1. Ni2ZnAl (Fm-3m), gap: HSE06, wavelength: 292, period: 80, width: 24, height: 120: r2SCAN, with independent particles film's refractive index n at 292 nm 2.92, film's extinction coefficient k at 292 nm 2.56